C6H12N2S2 in P21/c / r2SCAN+rVV10 / mean on site force constant (C) 732 N/m / mean on site force constant (H) 232 N/m / mean on site force constant (N) 692 N/m / mean on site force constant (S) 235 N/m
Sb₂TeS₂ in R3m, #160 / r2SCAN+rVV10 and r2SCAN / electron Frohlich coupling 0.885 / electron polaron binding 19 meV / electron polaron mass 0.59 m_e / hole Frohlich coupling 0.623 / hole polaron binding 14 meV / hole polaron mass 0.35 m_e